Simulation summary

We ran DFT (r2SCAN) on Sr2Y2Si2O (I4/mmm) and found that its solar absorptivity of the opaque material is 60 %, its T$_{vis}$ of a 10 nm film is 38 %, its width of the hyperbolic region is 0.00 eV and its average interband dielectric loss factor ε″ over the 800–2500 nm band is 11.